Calculated properties

DFT (r2SCAN) predicts that orthorhombic Pd3Cu2Ag3 in Immm, #71 has a DOS at E_F of 0.23 per eV per atom.

DFT (r2SCAN) gives tetragonal Pt7InAs2 in I4/mmm, #139 a DOS at E_F of 0.28 per eV per atom.

DFT (r2SCAN) predicts that monoclinic LaRuSi2 in P2_1/m, #11 has a DOS at E_F of 0.42 per eV per atom.

DFT (r2SCAN) predicts that tetragonal BiO2 in I4_1/amd, #141 has a DOS at E_F of 0.23 per eV per atom.

DFT (r2SCAN) predicts that tetragonal Ca5Zn3 in P4/mmm, #123 has a DOS at E_F of 0.79 per eV per atom.

DFT (r2SCAN) predicts that Mg2Pd8Sb in Immm has a DOS at E_F of 0.32 per eV per atom.

DFT (r2SCAN) gives Zr6C2N in P-31m a DOS at E_F of 0.68 per eV per atom.

DFT (r2SCAN) predicts that orthorhombic ScMg2Al in Cmcm, #63 has a DOS at E_F of 0.57 per eV per atom.

DFT (r2SCAN) predicts that NaAu4Ga2 in P21/c has a DOS at E_F of 0.20 per eV per atom.

DFT (r2SCAN) predicts that rhombohedral BaNi4As2 in R-3m, #166 has a DOS at E_F of 0.55 per eV per atom.

DFT (r2SCAN) predicts that monoclinic Y3ScRh in C2/m, #12 has a DOS at E_F of 1.01 per eV per atom.

DFT (r2SCAN) predicts that tetragonal Sc5Rh4Au in P4/mmm, #123 has a DOS at E_F of 0.35 per eV per atom.

DFT (r2SCAN) gives hexagonal La2Ni12P7 in P-6, #174 a DOS at E_F of 0.44 per eV per atom.

r²SCAN+rVV10 gives NbBS in R-3m a DOS at E_F of 0.19 per eV per atom.

r²SCAN+rVV10 gives tetragonal Sr2Ag4Sb3As in P-4m2, #115 a DOS at E_F of 0.30 per eV per atom.

DFT (r2SCAN) predicts that monoclinic Co2NiPt8 in C2/m, #12 has a DOS at E_F of 0.90 per eV per atom.

DFT (r2SCAN) predicts that tetragonal Ba2Au3InAl4 in P-4m2, #115 has a DOS at E_F of 0.48 per eV per atom.

DFT (r2SCAN) gives trigonal Ca2Tl2N in P-3m1, #164 a DOS at E_F of 0.30 per eV per atom.

DFT (r2SCAN) gives triclinic Ta2V4W5 in P-1, #2 a DOS at E_F of 0.89 per eV per atom.

DFT (r2SCAN) predicts that rhombohedral Ca4RhO6 in R-3c, #167 has a DOS at E_F of 0.11 per eV per atom.

DFT (r2SCAN) gives monoclinic Co2SnAs in P2_1/c, #14 a DOS at E_F of 0.099 per eV per atom.

DFT (r2SCAN) predicts that ZrTi2Au in P42/mmc has a DOS at E_F of 0.84 per eV per atom.

DFT (r2SCAN) gives cubic Ti2Ni21B6 in Fm-3m, #225 a DOS at E_F of 0.68 per eV per atom.

DFT (r2SCAN) predicts that monoclinic Sc4SnAsSe2 in P2/m, #10 has a DOS at E_F of 0.30 per eV per atom.